DFT results

Task: estimate the r2SCAN result for SnCdAsP (I2₁2₁2₁).
Answer: conventional cell volume 429.7 Å³, number of formula units Z 4 and volume per atom 26.86 Å³

Task: estimate the HSE06 result for Ag₃RhLa₄ (Pmm2).
Answer: cell volume V 223.4 Å³ and number of atoms in the cell 8